Computed values

With MACE-MPA-0 (machine-learned potential), we obtain for Pt2Rh3Al5 in P4/mmm a cell volume (Z = 1) of 139.5 Å³.
Calculations on triclinic Ti7Ta(CO3)16 in P-1, #2 with r²SCAN yield a cell volume of 853.9 Å³, a number of atoms in the cell of 72 and a volume per atom of 11.86 Å³.